SrCa2P2 in Pnma was studied in r²SCAN+rVV10, where its conventional cell volume (20 atoms) equals 529.8 Å³.
La2YLuO6 in Pm was studied in DFT (PBEsol), where its unit cell volume (10 atoms) equals 143.8 Å³.
orthorhombic Ta3Co3Rh2 intermetallic in No. 38 was studied in SevenNet-0 (machine-learned potential), where its cell volume V equals 225.8 Å³ and its number of atoms in the cell equals 16.
Within DFT (r2SCAN), orthorhombic La3Pt3InGa2 intermetallic in No. 38 is found to have a cell volume V of 405.0 Å³ and a number of atoms in the cell of 18.
Within DFT (PBE), monoclinic BiI3 (bismuth iodide) in No. 4 is found to have a volume of the conventional unit cell of 938.6 Å³ and a number of formula units Z of 4.
Within PET-OMat-S+D3(BJ) (machine-learned potential), trigonal YScInN3 (yttrium scandium indium nitride) in No. 156 is found to have a volume of the unit cell of 76.44 Å³, a number of atoms in the cell of 6 and a volume per atom of 12.74 Å³.
monoclinic Ag2Ni3VO8 (silver nickel vanadium oxide) in No. 9 was studied in PBE+U, where its volume of the unit cell (56 atoms) equals 622.7 Å³ and its volume per atom equals 11.12 Å³.
Within DFT (r2SCAN), Fe12SiB5 in Immm is found to have a unit cell volume of 347.8 Å³ and a number of formula units Z of 2.
Within r²SCAN+rVV10, trigonal RbAu3Te2 (rubidium gold telluride) in No. 164 is found to have a unit cell volume of 191.7 Å³ and a number of formula units Z of 1.
trigonal Cd2Zn2S3Se in No. 156 was studied in DFT (PBE), where its unit-cell volume (8 atoms) equals 191.7 Å³ and its volume per atom equals 23.96 Å³.
orthorhombic Cs2AgAuBr3Cl3 in No. 42 was studied in optB88-vdW, where its cell volume equals 1218 Å³ and its number of formula units Z equals 4.
Within DFT (PBE), tetragonal CdCuO2 (cadmium copper oxide) in No. 123 is found to have a unit cell volume (4 atoms) of 47.83 Å³.
Within PET-OMat-S (machine-learned potential), monoclinic BaSr3Au4Sb4 (barium strontium gold antimonide) in No. 12 is found to have a volume of the unit cell of 713.7 Å³, a number of atoms in the cell of 24 and a volume per atom of 29.74 Å³.
Within r²SCAN-L, trigonal BaZnBiH (barium zinc bismuth hydride) in No. 156 is found to have a cell volume of 98.76 Å³, a number of formula units Z of 1 and a volume per atom of 24.69 Å³.
Within MACE-MPA-0 (machine-learned potential), zinc-blende ScN in F-43m is found to have a cell volume of 117.8 Å³ and a number of atoms in the cell of 8.
orthorhombic Zn2NI in No. 62 was studied in DFT (r2SCAN), where its unit cell volume (Z = 4) equals 317.1 Å³.
Within HSE06+D3, α-BeCl2 in Ibam is found to have a cell volume (12 atoms) of 259.8 Å³.
trigonal BaMgPd2Al2 intermetallic in No. 164 was studied in PET-MAD-S 1.6 (machine-learned potential), where its unit cell volume equals 133.2 Å³, its number of formula units Z equals 1 and its volume per atom equals 22.20 Å³.
monoclinic Pd3S4Cl2 in No. 12 was studied in r²SCAN+rVV10, where its unit cell volume (Z = 2) equals 362.0 Å³.
Within HSE12, tetragonal Bi2O2Te in No. 139 is found to have a volume of the unit cell of 199.6 Å³, a number of formula units Z of 2 and a volume per atom of 19.96 Å³.
Within DFT (r2SCAN), monoclinic ScO2 (scandium oxide) in No. 12 is found to have a volume of the conventional unit cell of 126.5 Å³ and a number of atoms in the cell of 12.
Within LAK, cubic K2SnCl6 is found to have a cell volume V (Z = 4) of 976.7 Å³.
Within DFT (r2SCAN), hexagonal Ti4AlC3 (titanium aluminum carbide) in No. 194 is found to have a cell volume V (Z = 2) of 192.8 Å³ and a volume per atom of 12.05 Å³.
Within DFT (r2SCAN), Fe3AlC in R-3m is found to have a cell volume V (hexagonal axes) of 166.2 Å³ and a number of formula units Z of 3.